First-principles data

When In on Sb's site in InSb2S4Cl in C2/m (site 4i at 0.45 0 0.22) is calculated with r2SCAN+rVV10 with HSE06 band edges (remark: further charges may be stable), the emission bandwidth at 300 K for hole capture by a center of charge -2 is 0.43 eV.